Computed values

With r²SCAN, we obtain for Fe3NiAs2 (Pmc21) a unit cell volume (12 atoms) of 164.4 Å³.